DFT results

double perovskite MoMnBa2O6 in Fm-3m by PBE → volume of the unit cell 553.5 Å³, number of formula units Z 4, volume per atom 13.84 Å³
ordered Sn0.2Ge0.8Te in Cm by PBEsol → volume of the unit cell 541.4 Å³, number of atoms in the cell 20
AuCu3-type ThSn3 in Pm-3m by r2SCAN+rVV10 → volume of the unit cell 105.2 Å³, number of atoms in the cell 4
Nb2ZrN3 in P4/nmm by PBEsol → volume of the unit cell 131.3 Å³, number of atoms in the cell 12
Ni4MgO8 in R-3m by r2SCAN+U → volume of the unit cell (hexagonal axes, Z = 3) 400.9 Å³
Ba2O2F6 in P-1 by r2SCAN → volume of the unit cell 172.7 Å³, number of atoms in the cell 10
zavaritskite (bismuth oxyfluoride) by r2SCAN → volume of the unit cell 91.26 Å³, number of formula units Z 2, volume per atom 15.21 Å³
alpha-arsenic by SCAN → volume of the unit cell (hexagonal axes) 129.7 Å³, number of atoms in the cell 6
BiInCuCo in Pmc21 by PBEsol → volume of the unit cell 140.7 Å³, number of atoms in the cell 8, volume per atom 17.58 Å³
β-aluminum hydride by HSE06 → volume of the unit cell 730.2 Å³, number of atoms in the cell 64, volume per atom 11.41 Å³
beta-WB in Cmcm by BEEF-vdW → volume of the unit cell (8 atoms) 84.09 Å³
In2Cu in P4/mmm by BEEF-vdW → volume of the unit cell (Z = 1) 69.55 Å³
In3Pt4Ba2Ge in P-4m2 by r2SCAN → volume of the unit cell 236.9 Å³, number of atoms in the cell 10
SrAl2B2O7 in R32 by MACE-MPA-0+D3(BJ) (machine-learned potential) → volume of the unit cell (hexagonal axes) 507.3 Å³, number of formula units Z 3, volume per atom 14.09 Å³
Pd2ThSi2 in I4/mmm by PBEsol → volume of the unit cell 174.6 Å³, number of formula units Z 2
BaCF in C2/m by r2SCAN → volume of the unit cell 258.0 Å³, number of atoms in the cell 12, volume per atom 21.50 Å³
Bi5SnPt3 in P31m by PBEsol → volume of the unit cell (9 atoms) 225.8 Å³, volume per atom 25.09 Å³
CdBaF4 in Cmc21 by PET-MAD-S 1.6 (machine-learned potential) → volume of the unit cell (24 atoms) 407.2 Å³
AgAlSe2 in Pna21 by r2SCAN → volume of the unit cell 395.2 Å³, number of atoms in the cell 16
AlIn2PAs2 in I-4m2 by PET-MAD-S 1.6 (machine-learned potential) → volume of the unit cell 306.9 Å³, number of atoms in the cell 12
TlBF4 in Pnma by r2SCAN+rVV10 → volume of the unit cell 353.8 Å³, number of formula units Z 4
PbCuNb3 in P4/nmm by r2SCAN → volume of the unit cell (Z = 2) 193.7 Å³
Zr4SiAs in P4/mcc by r2SCAN → volume of the unit cell 235.0 Å³, number of atoms in the cell 12
Cs4Cu2PBi in Amm2 by LDA → volume of the unit cell (16 atoms) 532.0 Å³
VN in P63mc by MACE-MPA-0 (machine-learned potential) (remark: doubtful: it relaxed to a cell whose proportions differ from the given one's by over 8%) → volume of the unit cell (Z = 2) 42.08 Å³
LaKSiSe4 in P21 by r2SCAN+rVV10 → volume of the unit cell (14 atoms) 402.2 Å³
Cs4SeTe in R-3m by r2SCAN+D3(BJ) → volume of the unit cell (hexagonal axes, 18 atoms) 968.3 Å³
NaInS2 in P-3m1 by PET-OMAD-S (machine-learned potential) → volume of the unit cell 83.85 Å³, number of atoms in the cell 4, volume per atom 20.96 Å³
RbWP2F in P4/mmm by optB86b-vdW → volume of the unit cell 99.87 Å³, number of atoms in the cell 5
cerium arsenide (CeAs) in Fm-3m by r2SCAN+U → volume of the unit cell (Z = 4) 229.8 Å³
YAu2 in I4/mmm by MACE-MPA-0 (a learned potential that was trained on PBE), at its own relaxed structure and not DFT's → volume of the unit cell 129.2 Å³, number of formula units Z 2
Ni5CrP in P4/mmm by PBEsol → volume of the unit cell 77.88 Å³, number of atoms in the cell 7, volume per atom 11.13 Å³